Computed values

r2SCAN+D3(BJ) run on Pt3 S8 Ti1 (space group P-3m1, trigonal) finished: unit-cell volume (12 atoms) = 226.9 Å³
r2SCAN+rVV10 run on C20H24CdCl2N8 (space group P-1, triclinic) finished: cell volume = 555.0 Å³, number of formula units Z = 1
optB88-vdW run on CsCu2I3 (space group Cmcm) finished: volume of the conventional unit cell = 836.2 Å³, number of formula units Z = 4
r2SCAN meta-GGA run on Mn6Au2Sn (space group P4/nmm) finished: volume of the conventional unit cell = 291.1 Å³, number of atoms in the cell = 18
DFT (PBEsol) run on Os1 Ti3 (space group Immm, orthorhombic) finished: unit cell volume = 122.5 Å³, number of atoms in the cell = 8
r2SCAN meta-GGA run on Au1 Cs2 I1 (space group R-3m, rhombohedral) finished: cell volume V (hexagonal axes, Z = 3) = 643.8 Å³
r2SCAN-L run on I4 Se1 Tl6 (space group P4/mnc, tetragonal) finished: unit cell volume = 870.5 Å³, number of formula units Z = 2
DFT-LDA run on Ti2P (space group P-62m) finished: cell volume = 125.9 Å³, number of atoms in the cell = 9, volume per atom = 13.99 Å³
DFT (PBEsol) run on Hf1 Mo1 O5 (space group Cm, monoclinic) finished: conventional cell volume (Z = 2) = 196.5 Å³
r2SCAN meta-GGA run on α-MnSe (space group Fm-3m) finished: cell volume = 159.4 Å³, number of formula units Z = 4
r2SCAN meta-GGA run on Ag1 Cu1 Na2 Pd1 Pt1 (space group P21/m, monoclinic) finished: unit cell volume (12 atoms) = 211.4 Å³
DFT (PBE) run on Ca1 Mg2 O8 P2 (space group R3m, rhombohedral) finished: unit cell volume (hexagonal axes, Z = 3) = 420.7 Å³